* cubic AlCoMnRh in F-43m: PBEsol volume of the unit cell (Z = 4) 196.1 Å³
* rhombohedral F3V in R-3c: r2SCAN+U volume of the unit cell (hexagonal axes) 301.7 Å³, number of atoms in the cell 24, volume per atom 12.57 Å³
* Zn2(OH)4·5H2O in C2: r2SCAN+rVV10 volume of the unit cell 399.5 Å³, number of formula units Z 2, volume per atom 7.990 Å³
* orthorhombic BiGa3Ge2S8 in C222: SevenNet-0 (machine-learned potential) volume of the unit cell 598.8 Å³, number of atoms in the cell 28